First-principles data

According to PET-OMAD-S (machine-learned potential), GaAlPBi (No. 25) has a conventional cell volume (Z = 1) of 101.7 Å³ and a volume per atom of 25.43 Å³.

At the r²SCAN-L level, ScCu2Al3 (P6/mmm) shows a unit cell volume (Z = 1) of 93.03 Å³ and a volume per atom of 15.51 Å³.

According to r2SCAN, ZrGe2O6 (P42/mnm) has a volume of the conventional unit cell of 188.8 Å³ and a number of formula units Z of 2.

According to r2SCAN, Fe3O2(SO4)2 (No. 2) has a cell volume V of 171.8 Å³, a number of formula units Z of 1 and a volume per atom of 11.45 Å³.

According to LDA, ZrTiSi2 (No. 38) has a unit cell volume (8 atoms) of 125.0 Å³.

At the PBE level, PtAl (P4/mmm) shows a cell volume V of 29.51 Å³, a number of atoms in the cell of 2 and a volume per atom of 14.76 Å³.

At the revPBE level, TlSe-type thallium monosulfide shows a volume of the conventional unit cell (Z = 8) of 476.3 Å³.

At the r²SCAN+rVV10 level, Tl15Sr16AuBr32Cl16 (No. 1) shows a volume of the conventional unit cell (Z = 1) of 2658 Å³ and a volume per atom of 33.23 Å³.

At the PET-OMAD-S (machine-learned potential) level, Zn3AsBr2Cl (No. 6) shows a unit-cell volume (7 atoms) of 187.5 Å³.

At the r2SCAN level, BaPdIn3 (No. 107) shows a unit cell volume of 271.6 Å³, a number of atoms in the cell of 10 and a volume per atom of 27.16 Å³.

According to HSE06, silver indium selenide (AgInSe2) (No. 12) has a unit-cell volume (8 atoms) of 223.5 Å³ and a volume per atom of 27.94 Å³.

According to PBEsol, MgY2F8 (No. 12) has a cell volume (Z = 2) of 282.8 Å³.

At the SevenNet-0 (machine-learned potential) level, Sc2AlGaO6 (Cm) shows a volume of the unit cell of 237.3 Å³, a number of formula units Z of 2 and a volume per atom of 11.86 Å³.

At the r2SCAN level, SrAl2GaGe (Imm2) shows a cell volume V of 218.8 Å³ and a number of atoms in the cell of 10.

At the r2SCAN level, Ti2NiPtGe2 (No. 6) shows a conventional cell volume (24 atoms) of 388.8 Å³ and a volume per atom of 16.20 Å³.

According to PET-MAD-S 1.6 (machine-learned potential), MgCd3 (No. 221) has a volume of the unit cell (4 atoms) of 84.54 Å³.

According to HSE12, Cu3AsS4 (No. 215) has a unit-cell volume (Z = 1) of 147.3 Å³.

At the PBEsol level, CuGaSnSe4 (No. 82) shows a unit cell volume of 340.6 Å³ and a number of formula units Z of 2.

According to HSE06, Zr3VIn2C2 (No. 156) has a volume of the conventional unit cell (8 atoms) of 135.5 Å³ and a volume per atom of 16.94 Å³.

According to HSE06+D3, A15 V3Ge has a volume of the conventional unit cell (8 atoms) of 101.0 Å³.

According to PET-OMat-S (machine-learned potential), IrIn2 (No. 225) has a conventional cell volume of 265.0 Å³ and a number of atoms in the cell of 12.

According to HSE06, CuAgB2Se4 (No. 82) has a volume of the unit cell of 289.0 Å³ and a number of formula units Z of 2.

According to HSEsol, In2Al4Sb3As3 (No. 156) has a volume of the conventional unit cell (12 atoms) of 325.6 Å³.

According to HSE12s, MgAg2Cu (No. 139) has a cell volume V (Z = 2) of 132.9 Å³.